Simulation summary

* LiTaN2 (R-3m): r²SCAN+rVV10 hole mass in the heaviest direction 0.88 mₑ, holes' distance to the next band at their edge 1.37 eV, electrons' least distance to the next band, among the states near their edge 3.18 eV, holes' least distance to the next band, among the states near their edge 0.00 eV, limited density-of-states mass of the electrons 1.43 mₑ
* HgCd(CO3)2 (P2): r2SCAN hole mass in the heaviest direction 5.19 mₑ, holes' distance to the next band at their edge 0.08 eV, least vertical distance from the electrons' band to the next, near its edge 2.79 eV, holes' least distance to the next band, among the states near their edge 0.08 eV